DFT results

| Crystal | Symmetry | Case | Method | Remark | Result |
|---|---|---|---|---|---|
| Na2In3Br5 | No. 12 | - | r²SCAN | - | hole effective mass m_h* harmonically averaged over directions 1.169 m0 |
| Ca3PClBr2 | No. 123 | - | GGA-PBEsol | - | hole effective mass m_h* harmonically averaged over directions 0.384 m0; modulus of rigidity (Hill average) 26.65 GPa; E_Hill 65.81 GPa; elastic modulus C11 100.0 GPa; elastic modulus C12 14.21 GPa |
| AlBN2 | No. 51 | - | r2SCAN+rVV10 | doubtful | hole effective mass m_h* harmonically averaged over directions 1.814 m0 |
| BaSrMg2P2H2 | P3m1 | 1 + 1 superlattice | TASK | - | hole effective mass m_h* harmonically averaged over directions 0.673 m0 |
| BaSrPCl | R3m | - | TASK | doubtful | hole effective mass m_h* harmonically averaged over directions 1.418 m0 |
| Mg3Zn3S2Se4 | P3m1 | at 2 GPa | r²SCAN | - | hole effective mass m_h* harmonically averaged over directions 0.466 m0 |
| AuScS2 | No. 166 | - | SG4 | - | hole effective mass m_h* harmonically averaged over directions 0.385 m0; modulus of rigidity (Hill average) 16.04 GPa; E_Hill 44.70 GPa; elastic modulus C11 77.04 GPa; elastic modulus C12 34.84 GPa |
| Ba3TiSn2O9 | P-3m1 | - | HSE | - | hole effective mass m_h* harmonically averaged over directions 1.068 m0; modulus of rigidity (Hill average) 106.4 GPa; E_Hill 263.6 GPa; elastic modulus C11 313.4 GPa; elastic modulus C12 98.17 GPa; elastic modulus C13 92.65 GPa |
| delafossite ScCuO2 | R-3m | +1.5% biaxial strain in the (11-20) plane | HSE | doubtful | hole effective mass m_h* harmonically averaged over directions 3.262 m0 |
| InGaP2 | No. 156 | (0001)-plane biaxial strain: -1.5% | GGA-PBEsol | - | hole effective mass m_h* harmonically averaged over directions 0.239 m0; strain energy 5.371 meV per atom; direction-averaged in-plane stress σ_ip (positive for tension) -2.499 GPa |
| CsMnBr3 | P63/mmc | +2% biaxial strain in the (0001) plane, other dimensions held | r²SCAN | not the ground state; doubtful | hole effective mass m_h* harmonically averaged over directions 1.341 m0 |
| Al6As5Sb | No. 115 | - | LDA | doubtful | hole effective mass m_h* harmonically averaged over directions 0.257 m0 |
| C6H11NSe5 | No. 1 | - | rVV10 | doubtful | hole effective mass m_h* harmonically averaged over directions 2.833 m0 |
| KCaSb | No. 129 | - | r²SCAN | doubtful | hole effective mass m_h* harmonically averaged over directions 2.252 m0 |
| BeO2 | No. 205 | - | r²SCAN | doubtful | hole effective mass m_h* harmonically averaged over directions 1.089 m0 |
| Cu2MgSiS3Te | No. 8 | - | GGA-PBEsol | doubtful | hole effective mass m_h* harmonically averaged over directions 0.635 m0 |
| CsLiTiF6 | No. 149 | - | GGA-PBEsol | - | hole effective mass m_h* harmonically averaged over directions 2.425 m0; modulus of rigidity (Hill average) 11.31 GPa; E_Hill 29.52 GPa; elastic modulus C11 43.66 GPa; elastic modulus C12 18.37 GPa |
| NaSc2BiO6 | R3 | - | optPBE-vdW | doubtful | hole effective mass m_h* harmonically averaged over directions 5.459 m0 |
| LiNa2VSe4 | I-42m | - | rSCAN | - | hole effective mass m_h* harmonically averaged over directions 0.740 m0 |
| Mg2Pb3S3Se2 | No. 160 | - | AM05 | - | hole effective mass m_h* harmonically averaged over directions 0.244 m0 |
| ScNaF4 | No. 123 | - | WC | doubtful | hole effective mass m_h* harmonically averaged over directions 2.182 m0 |
| Li2MgCdN2 | No. 160 | lattice fixed to that of Li2MgZnN2 | GGA-PBEsol | - | hole effective mass m_h* harmonically averaged over directions 0.516 m0 |
| SrCaSe4 | No. 125 | - | r²SCAN | - | hole effective mass m_h* harmonically averaged over directions 0.434 m0; median energy of optical transitions 5.180 eV |
| GeIBr2 | No. 12 | - | TASK | - | hole effective mass m_h* harmonically averaged over directions 2.175 m0 |